Formula	Symmetry	Functional	Result
MnCrS4	P2/m	r²SCAN with spin–orbit coupling	magnetocrystalline anisotropy energy per unit volume 0.058 MJ/m³; MAE 0.020 meV per magnetic atom; magnetocrystalline anisotropy field μ₀H_A 0.27 T; κ (magnetic hardness) 0.50; upper limit of the energy product 59 kJ/m³; μ₀M_spin 0.54 T
CsRb2Mn3Cl9	R-3m	r²SCAN with spin–orbit coupling	magnetocrystalline anisotropy energy per unit volume -0.11 MJ/m³; MAE -0.093 meV per magnetic atom
Mn$_{3}$Fe	I4/mmm	r²SCAN with spin–orbit coupling	magnetocrystalline anisotropy energy per unit volume -1.46 MJ/m³; MAE -0.12 meV per magnetic atom; μ₀M_spin 1.20 T
Ni14GaSn	P4/mmm	r²SCAN with spin–orbit coupling	magnetocrystalline anisotropy energy per unit volume 0.18 MJ/m³; MAE 0.017 meV per magnetic atom; magnetocrystalline anisotropy field μ₀H_A 0.86 T; κ (magnetic hardness) 0.90; upper limit of the energy product 56 kJ/m³; μ₀M_spin 0.53 T
Nb$_{6}$FeP$_{2}$	P$\bar{6}$2m	r²SCAN with spin–orbit coupling	magnetocrystalline anisotropy energy per unit volume 0.12 MJ/m³; MAE 0.11 meV per magnetic atom
V3Mn2Al3	Immm	r²SCAN with spin–orbit coupling	magnetocrystalline anisotropy energy per unit volume 0.20 MJ/m³; MAE 0.029 meV per magnetic atom; magnetocrystalline anisotropy field μ₀H_A 1.2 T; κ (magnetic hardness) 1.21; upper limit of the energy product 35 kJ/m³; μ₀M_spin 0.42 T
CoNiSb	P4/nmm	r²SCAN with spin–orbit coupling	magnetocrystalline anisotropy energy per unit volume 1.29 MJ/m³; MAE 0.37 meV per magnetic atom
MnGeAsO	P4/nmm	r²SCAN with spin–orbit coupling	magnetocrystalline anisotropy energy per unit volume 1.37 MJ/m³; MAE 0.57 meV per magnetic atom